First-principles data

orthorhombic BiAuAs6P8 (No. 62), temperature: 300; Boltzmann equation in PET-MAD, on a structure that the potential relaxed and DFT didn't; share of the heat-carrying phonons' scattering that is by four-phonon collisions at 300 K by the Boltzmann equation in a learned potential: 6 %; free path beyond which half of the heat is carried at 300 K by the Boltzmann equation in a learned potential: 5.1 nm; lattice thermal conductivity along a at 300 K by the Boltzmann equation in a learned potential: 0.13 W/(m K); lattice thermal conductivity along b at 300 K by the Boltzmann equation in a learned potential: 1.72 W/(m K); lattice thermal conductivity along c at 300 K by the Boltzmann equation in a learned potential: 0.13 W/(m K)